First-principles data

IrRh₄Ti₅ (P4/mmm, tetragonal) by DFT-r2SCAN → incompressibility 203 GPa
Pb₂TeO₅ (C2/c, monoclinic) by DFT-r2SCAN → electron DOS mass m_de 0.79 m0, effective DOS N_c (T = 300 K) 1.7e+19 cm^-3, energy separation to the next conduction band 0.43 eV, effective hole mass 1.6 m0, hole density-of-states effective mass 3.1 m0, N_v at room temperature 1.4e+20 cm^-3